Within r²SCAN+rVV10, gold monosulfide in C2/m is found to have a √⟨u²⟩ per Cartesian component for Au at 0 K of 0.037 angstrom and a √⟨u²⟩ per Cartesian component for S at 0 K of 0.049 angstrom.
Within r²SCAN+rVV10, Ga2TeSeS in Cc is found to have a √⟨u²⟩ per Cartesian component for Ga at 0 K of 0.046 angstrom, a √⟨u²⟩ per Cartesian component for Te at 0 K of 0.039 angstrom, a √⟨u²⟩ per Cartesian component for Se at 0 K of 0.044 angstrom and a √⟨u²⟩ per Cartesian component for S at 0 K of 0.060 angstrom.
Within DFT (r2SCAN), Cu3VTe3S in R3m is found to have a √⟨u²⟩ per Cartesian component for Cu at 0 K of 0.049 angstrom, a √⟨u²⟩ per Cartesian component for V at 0 K of 0.041 angstrom, a √⟨u²⟩ per Cartesian component for Te at 0 K of 0.039 angstrom and a √⟨u²⟩ per Cartesian component for S at 0 K of 0.050 angstrom.
Ba3Al(BO3)3 in R-3 was studied in DFT (r2SCAN), where its √⟨u²⟩ per Cartesian component for Ba at 0 K equals 0.036 angstrom, its √⟨u²⟩ per Cartesian component for Al at 0 K equals 0.044 angstrom, its √⟨u²⟩ per Cartesian component for B at 0 K equals 0.052 angstrom and its √⟨u²⟩ per Cartesian component for O at 0 K equals 0.057 angstrom.
magnesium thioaluminate in R-3m was studied in r²SCAN+rVV10, where its √⟨u²⟩ per Cartesian component for Mg at 0 K equals 0.059 angstrom, its √⟨u²⟩ per Cartesian component for Al at 0 K equals 0.052 angstrom and its √⟨u²⟩ per Cartesian component for S at 0 K equals 0.052 angstrom.
Within DFT (r2SCAN), Ba2P2TeO9 in P-1 is found to have a √⟨u²⟩ per Cartesian component for Ba at 0 K of 0.039 angstrom, a √⟨u²⟩ per Cartesian component for P at 0 K of 0.042 angstrom, a √⟨u²⟩ per Cartesian component for Te at 0 K of 0.034 angstrom and a √⟨u²⟩ per Cartesian component for O at 0 K of 0.062 angstrom.
Ba2CrN3 in P-1 was studied in DFT (r2SCAN), where its √⟨u²⟩ per Cartesian component for Ba at 0 K equals 0.038 angstrom, its √⟨u²⟩ per Cartesian component for Cr at 0 K equals 0.037 angstrom and its √⟨u²⟩ per Cartesian component for N at 0 K equals 0.062 angstrom.
Co2P-type MnFeP was studied in DFT (r2SCAN), where its √⟨u²⟩ per Cartesian component for Mn at 0 K equals 0.042 angstrom, its √⟨u²⟩ per Cartesian component for Fe at 0 K equals 0.036 angstrom and its √⟨u²⟩ per Cartesian component for P at 0 K equals 0.042 angstrom.
Within DFT (r2SCAN), Ba6HfO8 in Fm-3m is found to have a √⟨u²⟩ per Cartesian component for Ba at 0 K of 0.040 angstrom, a √⟨u²⟩ per Cartesian component for Hf at 0 K of 0.029 angstrom and a √⟨u²⟩ per Cartesian component for O at 0 K of 0.063 angstrom.
BiCoO(PO4) in P21/c was studied in r²SCAN+U, where its √⟨u²⟩ per Cartesian component for Bi at 0 K equals 0.031 angstrom, its √⟨u²⟩ per Cartesian component for Co at 0 K equals 0.042 angstrom, its √⟨u²⟩ per Cartesian component for P at 0 K equals 0.040 angstrom and its √⟨u²⟩ per Cartesian component for O at 0 K equals 0.059 angstrom.
C6H12N6O10Zn in P-1 was studied in r²SCAN+rVV10, where its √⟨u²⟩ per Cartesian component for Zn at 0 K equals 0.050 angstrom, its √⟨u²⟩ per Cartesian component for C at 0 K equals 0.061 angstrom, its √⟨u²⟩ per Cartesian component for O at 0 K equals 0.077 angstrom, its √⟨u²⟩ per Cartesian component for N at 0 K equals 0.062 angstrom and its √⟨u²⟩ per Cartesian component for H at 0 K equals 0.141 angstrom.
hexagonal perovskite rubidium magnesium hydride in P63/mmc was studied in DFT (r2SCAN), where its √⟨u²⟩ per Cartesian component for Rb at 0 K equals 0.049 angstrom, its √⟨u²⟩ per Cartesian component for Mg at 0 K equals 0.058 angstrom and its √⟨u²⟩ per Cartesian component for H at 0 K equals 0.147 angstrom.